Computed values

Compound, Symmetry, Case, Method, Remark, Result
Sc3Zn2InO8, Cm, "Zr substituting for Sc (site 3 of 3), 1 in 6", DFT (PBE), doubtful: it includes the strain energy of another functional's geometry, ΔE_sub 1.35 eV
Sr2MgMn2P2O2, No. 119, -, r2SCAN meta-GGA, -, net magnetic moment μ 0.00 μB/atom
rhombohedral Al4C3, R-3m, at 4 GPa, PET-OMat-S (machine-learned potential), -, directionally averaged lattice thermal conductivity κ_L at 300 K 26.89 W/(m·K); lattice contribution to the thermal conductivity normal to the c axis at 300 K 29.13 W/(m·K); lattice thermal conductivity parallel to c (300 K) 22.41 W/(m·K); directionally averaged lattice thermal conductivity at 300 K without isotope scattering 26.95 W/(m·K)
HfSiC2, No. 156, -, optB88-vdW, -, heat of formation -0.19 eV per atom
NaGeI3, No. 1, -, HSE06 hybrid DFT, -, theoretical energy band gap 2.63 eV
CsCaIBr2, No. 123, -, DFT (PBE), -, ρ_calc 3.67 g/cc; E_compound − E_competing phases 11 meV/atom; atomisation energy per atom 3.20 eV per atom
Li5Cu2O4(O2)2, No. 38, -, DFT (PBE), -, heat of formation -1.13 eV per atom
Zr2MoC, P63/mmc, -, WC, doubtful: it includes the strain energy of another functional's geometry, heat of formation -0.26 eV per atom